compound & symmetry & case & theory & remark & result \\
\hline
RbAlF4 & Pmmn & temperature: 300, mass of: Rb, mass: 204.4 & Boltzmann equation in r²SCAN, with Rb's mass set to 204.4 & - & share of κ$_{lat}$ due to interband phonon tunnelling at room temperature (r2SCAN, Boltzmann equation, mass substitution on one element) 18.41 %; four-phonon contribution to the total scattering rate of heat-carrying phonons at room temperature with one element's mass modified (BTE, r2SCAN) 15.0 %; phonon mean free path at 50% cumulative lattice thermal conductivity at room temperature (BTE, r2SCAN, one element's mass changed) 2.4 nm; r2SCAN phonon thermal conductivity in the a direction at room temperature from Boltzmann transport theory with one element's mass artificially altered 3.68 W/(m K); phonon thermal conductivity along the b axis at room temperature from r²SCAN Boltzmann transport calculations with the mass of one atomic species modified 3.78 W/(m K); κ$_{L}$ along c at room temperature (r2SCAN BTE, mass of one atomic species changed) 0.84 W/(m K) \\
strontium orthostannate(110) surface & Cmce, No. 64 & 5.2 Å thick film & WC & - & surface electron affinity (EA) 2.13 eV \\
Y$_{6}$SeO$_{12}$ & R$\bar{3}$, No. 148 & calculated at 600 K & r²SCAN & - & third- to second-order force ratio F$_{3}$/F$_{2}$ in percent at classical thermal displacements 18; % of heat-carrying phonon scattering from 4ph processes 9; percentage of κ$_{lat}$ carried by phonon coherences 20 \\
Y3CuGeSe7 & P63 & Cr on Cu's site & r²SCAN with HSE06 band edges & further charges may be stable & unpaired electron number in the q = +2 state 3; unpaired electron number in the q = +1 state 4 \\
LaAcNi$_{2}$Sb$_{2}$ & P$\bar{3}$m1, No. 164 & Mössbauer signal from 121Sb nuclei & r²SCAN & - & Sb isomer shift δ (vs. InSb) 2.13 mm/s; Sb Mössbauer quadrupole coupling constant e²qQ 2.04 mm/s; electric field gradient V$_{zz}$ at Sb -4.64 ×10²¹ V/m²; η of the EFG at Sb 0.00 \\
high-temperature clinoenstatite (magnesium metasilicate) & - & P$_{Si}$ defect, growth conditions giving the lowest defect formation energy & r²SCAN with HSE06 band edges & - & charge-state +1 formation energy (E$_{F}$ at the VB maximum) -2.92 eV; charge-state 0 formation energy (E$_{F}$ at the VB maximum) 2.81 eV; charge-state -1 formation energy (E$_{F}$ at the VB maximum) 7.12 eV \\
SrAl2Sb2 & R-3m & electrons & r²SCAN + SOC & The undoped crystal's own electrons and holes change the coefficient by 10 μV/K or more up to 10¹⁹ per cm³ at 300 K, up to 10¹⁹ at 600 K and up to 10²⁰ at 900 K, and the second set's often at heavier doping and lower temperature too. Those values hang on the gap, and on giving electrons and holes the same relaxation time. r2SCAN usually makes a gap too narrow. HSE06 gives these bands a gap of 0.29 eV & peak thermoelectric power factor per relaxation time at room temperature 16 ×10¹⁰ W/(m K² s); peak thermoelectric power factor per relaxation time at 600 K 41 ×10¹⁰ W/(m K² s); peak thermoelectric power factor per relaxation time at 900 K 68 ×10¹⁰ W/(m K² s) \\
Zr$_{4}$Mo$_{3}$Re$_{5}$ & P$\bar{6}$m2, No. 187 & spin-orbit: if heavy & Ziman's formula (on r²SCAN's electron-phonon coupling, with PBEsol's spin-orbit correction) & - & d ln ρ$_{e}$-ph/dT at room temperature (r2SCAN, SOC-corrected where applicable) 0.361 % per K \\
octalithium stannate & R$\bar{3}$, No. 148 & - & r²SCAN & - & dω/dP of the highest-frequency phonon 8.6 cm-1/GPa; Gruneisen parameter of the highest phonon mode 1.36; minimum mode Grüneisen parameter γ$_{min}$ (ω ≥ 50 cm-1) 0.36; bulk modulus 103 GPa \\
BiInTa$_{2}$O$_{8}$ & P$\bar{1}$, No. 2 & - & r²SCAN & - & average volume per atom 12.8 Å³/atom \\
TiFeRuSn & F$\bar{4}$3m, No. 216 & calculated at 300 K & r²SCAN & - & third- to second-order force ratio F$_{3}$/F$_{2}$ in percent at classical thermal displacements 13; % of heat-carrying phonon scattering from 4ph processes 4; percentage of κ$_{lat}$ carried by phonon coherences 1 \\
Mg$_{2}$CuAu$_{4}$In & R$\bar{3}$m, No. 166 & - & r²SCAN & - & ⟨ε$_{2}$^inter⟩ (800–2500 nm) 36 \\
Ce2Fe17C3 & R-3m & - & r²SCAN & - & electron occupation of the 2p subshell per carbon atom 3.4; E$_{F}$-referenced center of mass of the occupied C 2p partial DOS -4.22 eV \\
AgCuZnSnTe$_{4}$ & I$\bar{4}$, No. 82 & - & r²SCAN & - & bulk modulus K 47 GPa \\
ordered Hg$_{0.8}$Cd$_{0.2}$S & P3m1, No. 156 & - & r²SCAN+rVV10 & - & density of states at the Fermi level with spin-orbit coupling 0.009 per eV per atom \\
Sr8MgAu2 & C2/m & - & r²SCAN & elastically unstable & stiffness coefficient c$_{11}$ 31.0 GPa; stiffness coefficient c$_{12}$ 15.6 GPa; stiffness coefficient c$_{13}$ 15.9 GPa; stiffness coefficient c$_{22}$ 33.2 GPa; stiffness coefficient c$_{23}$ 7.8 GPa; stiffness coefficient c$_{33}$ 30.8 GPa \\
Ti$_{4}$NbSiSb$_{2}$ & I4/mcm, No. 140 & - & r²SCAN & - & unscreened free-electron (Drude) plasma energy 2.64 eV; smallest principal Drude plasma energy ħω_p 2.21 eV; lowest bulk plasmon energy 18.49 eV; −ε$_{1}$/ε$_{2}$ at 633 nm 0.09; solar absorptance of an opaque sample 45 %; daylight transmittance of a 10 nm film 29 % \\
Na3PdH4 & Pmn21 & - & r²SCAN & - & calculated E$_{gap}$ 0.00 eV \\
Hf$_{2}$Rh$_{3}$Ir$_{3}$ & Pmmm, No. 47 & - & r²SCAN & - & wavelength of the reflectance dip 490 nm; reflectivity at the dip 40 % \\
ScSbCo$_{2}$O$_{6}$ & R3, No. 146 & - & r²SCAN & not the ground state; without LO-TO splitting & top zone-centre optical mode 704 cm^-1 \\
ordered CdTe$_{0.2}$S$_{0.8}$ & P3m1, No. 156 & - & r²SCAN+rVV10 & - & bulk-to-shear modulus ratio 3.84; longitudinal elastic wave velocity (v$_{l}$) 3.90 km s⁻¹; S-wave velocity V$_{S}$ 1.71 km s⁻¹; v$_{m}$ 1.93 km s⁻¹; θ$_{D}$ 192 K; κ$_{L}$,min 0.46 W/(m K) \\
MgTi4N5 & C2/m & - & r²SCAN & - & ρ 4.98 g/cm^3; E$_{compound}$ − E$_{competing}$ phases 5 meV atom⁻¹; cohesive energy of the solid 6.24 eV atom⁻¹; DOS at the Fermi level 0.36 per eV per atom \\
MgLuCu2 & Fm-3m & - & SevenNet-l3i5 (machine-learned potential) & - & lowest zone-centre optic mode frequency (negative when imaginary) 104.3 cm^-1 \\
Zn2SnSe4 & I-4 & at 1.5 GPa & MACE-MPA-0 (machine-learned potential) & - & average volume per atom 25.7 Å³/atom \\
CdGaAlSnP4 & I-4 & - & HSE & - & average volume per atom 22.7 Å³/atom \\
NaBiIn$_{4}$S$_{8}$ & R3m, No. 160 & - & r²SCAN+rVV10 & - & E$_{hull}$ 51 meV atom⁻¹; cohesive energy of the solid 3.55 eV atom⁻¹; ρ 4.63 g/cm^3; ΔE$_{f}$ with SOC -0.745 eV atom⁻¹ \\
C$_{15}$H$_{8}$Br$_{2}$O$_{3}$ & P$\bar{1}$, No. 2 & - & r²SCAN+rVV10 & - & formation energy per atom -0.13 eV atom⁻¹ \\
PdPt4Au2 & Cmmm & - & r²SCAN & - & electric field gradient V$_{zz}$ at Pd 3.65 ×10²¹ V/m²; η of the EFG at Pd 0.01; size of the Pd NMR quadrupolar coupling C$_{Q}$ 58.2 MHz; highest zero-field quadrupole resonance frequency of the Pd nuclei 17.5 MHz \\
Mg$_{3}$Ag$_{2}$Bi & P4/mmm, No. 123 & - & r²SCAN & - & lightness in the CIE L*a*b* color space 93; CIELAB a* (+ red, − green) -2; CIELAB b* 4; metric chroma C*$_{ab}$ 5 \\
CaAl$_{2}$N$_{2}$ & P6$_{3}$/mmc, No. 194 & - & r²SCAN & - & average volume per atom 12.8 Å³/atom \\
BaCu$_{2}$(PO$_{4}$)$_{2}$ & P$\bar{1}$, No. 2 & - & HSE & - & maximum absolute site-projected moment within Cu spheres 0.78 Bohr magnetons \\
La$_{4}$BiSbS$_{2}$ & P2/m, No. 10 & Mössbauer signal from 121Sb nuclei & r²SCAN+rVV10 & - & Sb isomer shift δ (vs. InSb) 1.16 mm/s; Sb Mössbauer quadrupole coupling constant e²qQ -0.75 mm/s; electric field gradient V$_{zz}$ at Sb 1.71 ×10²¹ V/m²; η of the EFG at Sb 0.11 \\